Simulation summary

| formula | space group | case | functional | average electron effective mass [m₀] |
|---|---|---|---|---|
| FrLuS2 | P63/mmc | - | r2SCAN | 0.44 |
| rhombohedral HgCN$_{2}$ | No. 166 | - | mBJ | 0.56 |
| monoclinic N | No. 12 | under 2 GPa | HSE06+D3 | 1.61 |
| monoclinic CoPa$_{2}$S$_{6}$ | No. 14 | - | r2SCAN | 2.90 |
| triclinic KH$_{2}$PO$_{4}$ | No. 2 | - | r2SCAN | 0.53 |
| trigonal LiScMo$_{2}$O$_{8}$ | No. 164 | - | r2SCAN | 1.80 |
| orthorhombic CdSiAsP | No. 24 | (1+1) SL | LMBJ | 0.32 |
| In3YSb2Te6 | Cm | - | PBEsol | 0.16 |